Compound; Space group; Theory; Result
L12 Ag3Au; Pm-3m; PBE; "volume of the unit cell 71.17 Å³; number of formula units Z 1; volume per atom 17.79 Å³"
MgZn2Bi2; P-3m1; PBEsol; "cell volume V 124.5 Å³; number of formula units Z 1; volume per atom 24.90 Å³"
Cl6Cs2LiV; P-3m1; r2SCAN+U+rVV10; "unit cell volume (Z = 1) 264.2 Å³; volume per atom 26.42 Å³"
C15 Al2Y; -; vdW-DF-cx; "unit cell volume (Z = 8) 480.0 Å³; volume per atom 20.00 Å³"
GeSe2; P-3m1; LDA; "volume of the unit cell 64.81 Å³; number of atoms in the cell 3; volume per atom 21.60 Å³"
CuMnSc2Si4; Amm2; SevenNet-l3i5 (machine-learned potential); "cell volume 233.8 Å³; number of atoms in the cell 16"
MnMoO4; F-43m; PBE; "conventional cell volume 650.9 Å³; number of atoms in the cell 24; volume per atom 27.12 Å³"
MnNb2Ta2; I4/mmm; r2SCAN+rVV10; "conventional cell volume 162.9 Å³; number of formula units Z 2"
OsSi2; Cmce; r2SCAN; "cell volume V (48 atoms) 677.8 Å³; volume per atom 14.12 Å³"
Li2O6TiW; R3; PET-OMat-S+D3(BJ) (machine-learned potential); "volume of the conventional unit cell (hexagonal axes, 30 atoms) 301.9 Å³; volume per atom 10.06 Å³"
LaP2Ti; R-3m; PET-OMat-S (machine-learned potential); "unit cell volume (hexagonal axes, Z = 3) 247.4 Å³; volume per atom 20.62 Å³"
CdS4Sn3; Pm-3m; r2SCAN; cell volume (Z = 1) 187.3 Å³